PBE0 predicts that Ga3AlSbAs3 (Pm) (remark: doubtful: it includes the strain energy of another functional's geometry) has a ΔH_mix relative to Ga3AlAs4 (Pm) and Ga3AlSb4 (Pm) of 16.96 meV/atom.